Calculated properties

Lu2Sn2O7 [Fd-3m]
functional: r2SCAN
cell volume V: 1093 Å³
number of formula units Z: 8

cubic HfZr3N4 [Pm-3m]
functional: LDA
unit-cell volume: 92.48 Å³
number of formula units Z: 1

monoclinic Sr2Nb2O7 [C2/m]
functional: r2SCAN
unit cell volume (Z = 2): 393.7 Å³

Ca3NbAs3O [Pnma]
functional: r2SCAN
cell volume V (32 atoms): 783.0 Å³